Computed values

tetragonal WO3(001) with a rhombohedral CdCN2(01-12) overlayer by r2SCAN+rVV10 → interfacial work of separation 0.42 J/m², shortest nearest-neighbor distance across the interface 2.34 Å, interface dipole barrier -1.10 eV
trigonal BaMg2As2(10-11) with a tetragonal Pd4Se(110) overlayer by r2SCAN+rVV10 (remark: this method failed a lab check: work of separation) → interfacial work of separation 2.02 J/m²
γ-AgI(110) with an orthorhombic TiGe2(111) overlayer by r2SCAN+rVV10 (remark: this method failed a lab check: work of separation) → interfacial work of separation 0.498 J/m²
cubic Sr3SnO(100) with a tetragonal TiGa3(112) overlayer by r2SCAN+rVV10 → interfacial work of separation 1.66 J/m², shortest nearest-neighbor distance across the interface 2.07 Å, contact potential across the interface 1.25 eV
monoclinic Y2Si2O7(010) with an orthorhombic CaTi2O4(001) overlayer by r2SCAN+rVV10 (remark: this method failed a lab check: work of separation) → interfacial work of separation 1.84 J/m²
Pm-3m BaNbO3(100) on I4/mcm CsN3(110) by r2SCAN+rVV10 (remark: this method failed a lab check: work of separation) → interfacial work of separation 0.51 J/m²
tetragonal CuInS2(110) with an orthorhombic CaZrO3(001) overlayer, lattice match 2 by r2SCAN+rVV10 → interfacial work of separation 0.997 J/m², shortest nearest-neighbor distance across the interface 2.12 Å, interface dipole barrier -0.977 eV
trigonal MgI2(0001) with a monoclinic Nb2O5(100) overlayer by r2SCAN+rVV10 → interfacial work of separation 0.248 J/m², shortest nearest-neighbor distance across the interface 3.23 Å, interface dipole barrier 0.300 eV
cubic Cu3NbS4(110) with a cubic CsBr(110) overlayer by r2SCAN+rVV10 → interfacial work of separation 0.59 J/m², shortest nearest-neighbor distance across the interface 2.31 Å, interface dipole barrier -1.17 eV
fluorite-type PrH2(111) with a body-centered tetragonal In(110) overlayer, lattice match 2 by r2SCAN+rVV10 → interfacial work of separation 1.37 J/m², shortest nearest-neighbor distance across the interface 3.09 Å, contact potential across the interface 1.27 eV
hexagonal Si3N4(10-10) with a rhombohedral Y2C(10-14) overlayer by r2SCAN+rVV10 (remark: this method failed a lab check: work of separation) → interfacial work of separation 3.25 J/m²
trigonal SrMg2As2(10-11) with a zinc-blende ZnTe(100) overlayer by r2SCAN+rVV10 → interfacial work of separation 0.71 J/m², shortest nearest-neighbor distance across the interface 2.42 Å, interface dipole barrier 1.23 eV
tetragonal BaWO4(001) with an orthorhombic CuTe(001) overlayer by r2SCAN+rVV10 (remark: this method failed a lab check: work of separation) → interfacial work of separation 0.30 J/m²
cubic SnTe(100) with an orthorhombic Si2CN4(100) overlayer by r2SCAN+rVV10 → interfacial work of separation 0.71 J/m², shortest nearest-neighbor distance across the interface 2.14 Å, interface dipole barrier 1.11 eV
tetragonal InGaP2(100) [zincblende (110)] with a rhombohedral B(11-20) overlayer by r2SCAN+rVV10 → interfacial work of separation 2.03 J/m², shortest nearest-neighbor distance across the interface 1.98 Å, interface dipole barrier -0.86 eV
orthorhombic Zn2SnO4(001) [spinel (100)] with an orthorhombic Na3AgO2(110) overlayer by r2SCAN+rVV10 → interfacial work of separation 1.76 J/m², shortest nearest-neighbor distance across the interface 1.99 Å, interface dipole barrier -2.55 eV